crystal & space group & theory & unit-cell volume (hexagonal axes) [Å³] & number of atoms in the cell \\
\hline
Al3As4B & #160 & GFN1-xTB (tight binding) & 469.2 & 24 \\